Computed values

Mn₄CaSr₆O₁₃ in P2₁, No. 4 / r2SCAN+U / energy above hull (E_hull) 24 meV atom⁻¹ / density 4.98 g/cm^3
Ta₂MnZnO₈ in C2, No. 5 / r2SCAN+U / energy above hull (E_hull) 70 meV atom⁻¹ / density 7.75 g/cm^3 / DFT+SOC formation energy -2.558 eV/atom
Ca2AmSbO6 in Pc / DFT-r2SCAN / energy above hull (E_hull) 0.0 meV atom⁻¹ / E_coh per atom 5.37 eV/atom / density 6.71 g/cm^3 / DFT+SOC formation energy -2.776 eV/atom
CoCe₂RaS₅ in I4/mcm, No. 140 / DFT-r2SCAN / energy above hull (E_hull) 0.0 meV atom⁻¹ / E_coh per atom 5.22 eV/atom / density 5.59 g/cm^3 / DFT+SOC formation energy -2.006 eV/atom
MgGa2HfO6 in R3 / DFT-r2SCAN / energy above hull (E_hull) 103 meV atom⁻¹ / E_coh per atom 5.79 eV/atom / density 6.94 g/cm^3 / DFT+SOC formation energy -2.712 eV/atom
Be₂Tl₃NaF₈ in P-3m1, No. 164 / DFT-r2SCAN / energy above hull (E_hull) 0.0 meV atom⁻¹ / E_coh per atom 4.36 eV/atom / density 6.32 g/cm^3 / DFT+SOC formation energy -2.753 eV/atom
PdCuKF₆ in P2, No. 3 / DFT-r2SCAN / energy above hull (E_hull) 64 meV atom⁻¹ / E_coh per atom 3.52 eV/atom / density 3.71 g/cm^3
CaNpZrO6 in P-31c / r2SCAN+U / energy above hull (E_hull) 88 meV atom⁻¹ / density 5.91 g/cm^3
TaRb₃Cl₂F₆ in C2/m, No. 12 / DFT-r2SCAN / energy above hull (E_hull) 57 meV atom⁻¹ / E_coh per atom 4.54 eV/atom / density 3.36 g/cm^3 / DFT+SOC formation energy -3.032 eV/atom
PtRa₂H₄ in I4/mmm, No. 139 / DFT-r2SCAN / energy above hull (E_hull) 0.0 meV atom⁻¹ / E_coh per atom 3.18 eV/atom / density 8.11 g/cm^3 / DFT+SOC formation energy -0.603 eV/atom
V₅KS₈ in Cm, No. 8 / DFT-r2SCAN / energy above hull (E_hull) 0.0 meV atom⁻¹ / E_coh per atom 4.71 eV/atom / density 3.57 g/cm^3
pyrite-type CdS₂ / DFT-r2SCAN / energy above hull (E_hull) 51 meV atom⁻¹ / E_coh per atom 2.82 eV/atom / density 4.59 g/cm^3
PbGe₃S₄ in Pm, No. 6 / r2SCAN+rVV10 / energy above hull (E_hull) 55 meV atom⁻¹ / E_coh per atom 3.81 eV/atom / density 5.20 g/cm^3 / DFT+SOC formation energy -0.332 eV/atom
PuZnCd₂O₆ in R3, No. 146 / DFT-r2SCAN / energy above hull (E_hull) 53 meV atom⁻¹ / E_coh per atom 4.24 eV/atom / density 8.26 g/cm^3 / DFT+SOC formation energy -1.901 eV/atom
FeAuBrCl3 in P1 / r2SCAN+U+rVV10 / energy above hull (E_hull) 120 meV atom⁻¹ / density 4.59 g/cm^3 / DFT+SOC formation energy -0.610 eV/atom
MnLi₃Cl₆ in P2₁/c, No. 14 / r2SCAN+U / energy above hull (E_hull) 47 meV atom⁻¹ / density 2.36 g/cm^3